First-principles data

hexagonal CeRu3B2 (space group P6/mmm) / r²SCAN / unit cell volume (Z = 1) 78.84 Å³
cubic InPb (space group Pm-3m) / GGA-PBEsol / unit cell volume (Z = 1) 55.37 Å³ / volume per atom 27.69 Å³